{"compound": "Ti2V4In3C3", "space_group": "C2/c", "method": "r²SCAN", "energy above hull [meV/atom]": 1, "cohesive energy [eV/atom]": 5.40, "states at Fermi level [per eV per atom]": 0.59, "unenhanced Sommerfeld coefficient [mJ/(mol K²)]": 16.7, "density [g/cm³]": 6.80}
{"compound": "LaZr4N6", "space_group": "Cmcm", "method": "r²SCAN", "energy above hull [meV/atom]": 0.0, "cohesive energy [eV/atom]": 6.91, "states at Fermi level [per eV per atom]": 0.11, "unenhanced Sommerfeld coefficient [mJ/(mol K²)]": 2.9, "density [g/cm³]": 6.69}
{"compound": "Zr6Ru5Pd", "space_group": "Immm", "system": "(001) surface, 6.9 Å film", "method": "PBEsol+DMFT", "electronic heat capacity coefficient γ [mJ/(mol K²)]": 27.54}
{"compound": "CuGaAl4", "space_group": "C2/m", "method": "r²SCAN", "energy above hull [meV/atom]": 112, "cohesive energy [eV/atom]": 3.51, "states at Fermi level [per eV per atom]": 0.33, "unenhanced Sommerfeld coefficient [mJ/(mol K²)]": 4.68, "density [g/cm³]": 4.39}
{"compound": "La2MgIn8", "space_group": "P4/mmm", "method": "r²SCAN", "energy above hull [meV/atom]": 25, "cohesive energy [eV/atom]": 3.05, "states at Fermi level [per eV per atom]": 0.42, "unenhanced Sommerfeld coefficient [mJ/(mol K²)]": 10.9, "density [g/cm³]": 6.83}
{"compound": "VWS3Se", "space_group": "P3m1", "system": "at 6 GPa", "method": "PBEsol+DMFT", "electronic heat capacity coefficient γ [mJ/(mol K²)]": 11.466}
{"compound": "YCu2F6", "space_group": "C2/m", "method": "r²SCAN+U", "energy above hull [meV/atom]": 127, "states at Fermi level [per eV per atom]": 0.42, "unenhanced Sommerfeld coefficient [mJ/(mol K²)]": 8.91, "density [g/cm³]": 4.49}
{"compound": "NbIrP", "space_group": "P-62m", "method": "r²SCAN", "energy above hull [meV/atom]": 79, "cohesive energy [eV/atom]": 6.48, "states at Fermi level [per eV per atom]": 0.59, "unenhanced Sommerfeld coefficient [mJ/(mol K²)]": 4.17, "density [g/cm³]": 12.06, "formation energy with spin-orbit coupling [eV/atom]": -0.815}